1. thallium gold hafnium telluride (TlAuHfTe3) [#11]: r²SCAN+rVV10 computed spin-orbit-corrected direct band-gap energy 0.45 eV
2. lithium actinium uranium oxide (LiAcUO5) [#15]: r²SCAN computed spin-orbit-corrected direct band-gap energy 1.90 eV
3. potassium sodium mercury antimonide (K2Na2HgSb2) [#166]: r²SCAN+rVV10 computed spin-orbit-corrected direct band-gap energy 0.95 eV
4. potassium mercury rhodium chloride (KHg2RhCl8) [#2]: r²SCAN+rVV10 computed spin-orbit-corrected direct band-gap energy 2.13 eV
5. thorium tantalum oxide (Th2Ta6O19) [#193]: r²SCAN computed spin-orbit-corrected direct band-gap energy 3.83 eV
6. PbAsO2F [#63]: r²SCAN computed spin-orbit-corrected direct band-gap energy 2.40 eV
7. rubidium lanthanum bismuth selenide (Rb2LaBiSe4) [#10]: r²SCAN+rVV10 computed spin-orbit-corrected direct band-gap energy 1.74 eV
8. CsSbBr6 [#12]: r²SCAN+rVV10 computed spin-orbit-corrected direct band-gap energy 0.99 eV
9. intermetallic Ti2Ni2InBi [#122]: r²SCAN computed spin-orbit-corrected direct band-gap energy 0.46 eV
10. K2Pt(CO3)2 [#12]: r²SCAN computed spin-orbit-corrected direct band-gap energy 1.76 eV
11. lithium strontium iodide (Li2SrI4) [#12]: r²SCAN+rVV10 computed spin-orbit-corrected direct band-gap energy 4.41 eV
12. TaBr2Cl2 [Immm]: r²SCAN+rVV10 computed spin-orbit-corrected direct band-gap energy 1.41 eV